First-principles data

## RbAsO₂ (I-4)
DFT (r2SCAN) results
volume of the conventional unit cell (Z = 8): 674.2 Å³

## Ag₈Al₃Ga (Cm)
DFT (PBEsol) results
volume of the conventional unit cell: 387.9 Å³
number of atoms in the cell: 24

## tetragonal KNbO₃
DFT (PBEsol) results
volume of the conventional unit cell: 64.01 Å³
number of formula units Z: 1
volume per atom: 12.80 Å³

## Cu3Zn (P4/mmm)
HSE12 results
volume of the conventional unit cell: 50.14 Å³
number of formula units Z: 1

## C₁₀HgMn₂O₁₀ (P-1)
rVV10 results
volume of the conventional unit cell: 351.4 Å³
number of formula units Z: 1

## Li3Co2Ga3 (P-62m)
DFT (r2SCAN) results
volume of the conventional unit cell: 108.3 Å³
number of formula units Z: 1

## Sn₂F₃Br (Cmcm)
rVV10 results
volume of the conventional unit cell: 515.1 Å³
number of formula units Z: 4

## Sr₃InO (C2/m)
r2SCAN+rVV10 results
volume of the conventional unit cell: 645.2 Å³
number of atoms in the cell: 20
volume per atom: 32.26 Å³

## Ti₃NbMo₂Al₄ (P1)
DFT (PBEsol) results
volume of the conventional unit cell (Z = 1): 157.4 Å³

## NiRuCu3 (Imm2)
HISS results
volume of the conventional unit cell (Z = 2): 118.5 Å³
volume per atom: 11.85 Å³

## L12 ScIn₃
PET-OMAD-S (machine-learned potential) results
volume of the conventional unit cell (4 atoms): 87.97 Å³

## Lu₂SiSe (R-3m)
hybrid DFT (HSE06) results
volume of the conventional unit cell (hexagonal axes, 12 atoms): 280.6 Å³

## TiIrCoAl (Pmmm)
DFT (PBEsol) results
volume of the conventional unit cell: 52.69 Å³
number of formula units Z: 1

## TaNb₂S₆H₃ (Cm)
SCAN+rVV10 results
volume of the conventional unit cell (24 atoms): 363.6 Å³
volume per atom: 15.15 Å³

## PbBi₆S₁₀ (R-3m)
r2SCAN+rVV10 results
volume of the conventional unit cell (hexagonal axes): 1333 Å³
number of formula units Z: 3
volume per atom: 26.14 Å³

## Cs₂Cu₃O₄ (C2/m)
r2SCAN+U+rVV10 results
volume of the conventional unit cell: 328.0 Å³
number of atoms in the cell: 18

## ReTeS (F-43m)
DFT (PBE) results
volume of the conventional unit cell (48 atoms): 1056 Å³
volume per atom: 22.00 Å³

## Ta2WMoS8 (Pmm2)
PBE+D3(BJ) results
volume of the conventional unit cell: 216.9 Å³
number of formula units Z: 1

## Ba₂AgGa₄Sn₃ (P-4m2)
DFT (r2SCAN) results
volume of the conventional unit cell: 261.6 Å³
number of formula units Z: 1

## Cs₂CaTe₂ (Ibam)
hybrid DFT (HSE06) results
volume of the conventional unit cell (20 atoms): 1018 Å³

## As₂Se₃ (P2₁/c)
MACE-MPA-0+D3(BJ) (machine-learned potential) results
volume of the conventional unit cell (20 atoms): 512.5 Å³

## CsAcHgTe3 (Cmcm)
r2SCAN+rVV10 results
volume of the conventional unit cell (24 atoms): 977.0 Å³

## Zn₂Sc₂(CN₂)₅ (P-1)
DFT (PBE) results
volume of the conventional unit cell (Z = 1): 243.4 Å³

## MoSeTe (P3m1)
PET-OMat-S+D3(BJ) (machine-learned potential) results
volume of the conventional unit cell (Z = 4): 262.7 Å³